When orthorhombic NaNb₃O₆ [#71] is calculated with r²SCAN+rVV10, the total magnetic moment per atom is 0.00 μB per atom. When monoclinic La₂Zn₂O₅ [#15] is calculated with r²SCAN, the surface energy weighted by Wulff facet area fractions is 0.91 J/m², the area fraction of the dominant facet family in the Wulff shape is 29 %, the Wulff shape flatness is 1.01, the elongation of the crystal's equilibrium form is 1.14, the sphericity of the Wulff shape is 0.93 and the 5 nm particle formation energy is -2.582 eV per atom. When Sr5Si2P6 [Pbam] (at 300 K) is calculated with r²SCAN+rVV10, the frequency at which the normalised accumulated lattice thermal conductivity reaches 50% is 57 cm^-1 and the frequency at which the normalised accumulated lattice thermal conductivity reaches 90% is 178 cm^-1. When orthorhombic Ca₃Rh₂Zn₉ [#71] is calculated with r²SCAN (remark: metallic, and in good metals electrons carry most of the heat), the B/G ratio is 2.34, the longitudinal wave velocity is 4.26 km s⁻¹, the transverse acoustic velocity is 2.22 km s⁻¹, the Debye-averaged speed of sound is 2.49 km s⁻¹, the Debye temperature T_D is 284 K and the theoretical minimum κ_L is 0.71 W m⁻¹ K⁻¹. When monoclinic Eu₂MgReO₆ [#14] is calculated with r²SCAN, the total magnetic moment per atom is 1.50 μB per atom. When LuBiO2I2 [P4mm] is calculated with LDA, the bulk modulus B_0 is 39 GPa. We ran r²SCAN on hexagonal BaSr₂Al₆ [#191] and found that its density of electronic states at ε_F is 0.48 per eV per atom. We ran r²SCAN on monoclinic Ac₄Rh₃ [#12] and found that its reflection dip wavelength λ_dip is 690 nm and its reflectance at the dip is 48 %. We ran optB88-vdW on orthorhombic La₂Zn₂Sn [#71] and found that its density of states N(E) averaged over approximately E_F ± 0.2 eV is 1.076 states/eV per atom. When cubic TiIrZnAl [#216] is calculated with GGA-PBEsol, the lowest ω_opt(Γ) (< 0 if imaginary) is 123.2 cm^-1 and the birefringence n_∥ − n_⊥ relative to the optic axis is 0.000. We ran r²SCAN on orthorhombic CoRhPt₂ [#65] and found that its N(E_F) with SOC is 0.82 per eV per atom and its cohesive energy E_c including the spin-orbit interaction is 5.15 eV per atom. We ran r²SCAN on hexagonal Zr₁₀In₃Sb₃ [#189] and found that its G is 55 GPa and its Young modulus is 141 GPa.